Sc<sub>6</sub>Ge<sub>2</sub>Te<sub>3</sub>S (C2/m); r²SCAN; formation energy relative to the convex hull: 17 meV per atom; atomization energy per atom: 4.85 eV atom⁻¹; density of states at the Fermi level: 0.38 per eV per atom; bare linear specific-heat coefficient γ<sub>b</sub>: 10.6 mJ/(mol K²); mass per unit volume: 5.06 g/cc; SOC-corrected formation energy: -1.368 eV atom⁻¹
Rb<sub>2</sub>ScSe<sub>3</sub> (Cmcm); r²SCAN+rVV10; formation energy relative to the convex hull: 76 meV per atom; atomization energy per atom: 3.87 eV atom⁻¹; density of states at the Fermi level: 0.08 per eV per atom; bare linear specific-heat coefficient γ<sub>b</sub>: 1.20 mJ/(mol K²); mass per unit volume: 3.87 g/cc
Gd<sub>2</sub>Co<sub>2</sub>Br (P-6m2); r²SCAN; formation energy relative to the convex hull: 0.0 meV per atom; atomization energy per atom: 4.46 eV atom⁻¹; density of states at the Fermi level: 1.09 per eV per atom; bare linear specific-heat coefficient γ<sub>b</sub>: 12.90 mJ/(mol K²); mass per unit volume: 7.60 g/cc
Ti<sub>3</sub>MoAu (Cmcm); r²SCAN; formation energy relative to the convex hull: 76 meV per atom; atomization energy per atom: 4.88 eV atom⁻¹; density of states at the Fermi level: 0.67 per eV per atom; bare linear specific-heat coefficient γ<sub>b</sub>: 7.95 mJ/(mol K²); mass per unit volume: 9.01 g/cc; SOC-corrected formation energy: -0.284 eV atom⁻¹
Pr<sub>2</sub>Ni<sub>5</sub>B<sub>4</sub> (C2/m); r²SCAN; formation energy relative to the convex hull: 0.0 meV per atom; density of states at the Fermi level: 0.47 per eV per atom; bare linear specific-heat coefficient γ<sub>b</sub>: 12.1 mJ/(mol K²); mass per unit volume: 7.49 g/cc
In<sub>5</sub>Ga<sub>4</sub>Sn<sub>2</sub> (C2/m); r²SCAN; formation energy relative to the convex hull: 93 meV per atom; atomization energy per atom: 2.62 eV atom⁻¹; density of states at the Fermi level: 0.40 per eV per atom; bare linear specific-heat coefficient γ<sub>b</sub>: 10.3 mJ/(mol K²); mass per unit volume: 6.65 g/cc; SOC-corrected formation energy: 0.094 eV atom⁻¹
VAs2 (C2/m); r²SCAN; formation energy relative to the convex hull: 7 meV per atom; atomization energy per atom: 3.90 eV atom⁻¹; density of states at the Fermi level: 0.13 per eV per atom; bare linear specific-heat coefficient γ<sub>b</sub>: 0.90 mJ/(mol K²); mass per unit volume: 6.95 g/cc
TbNi4Si (Cmmm); r²SCAN; formation energy relative to the convex hull: 0.0 meV per atom; density of states at the Fermi level: 0.59 per eV per atom; bare linear specific-heat coefficient γ<sub>b</sub>: 8.34 mJ/(mol K²); mass per unit volume: 8.78 g/cc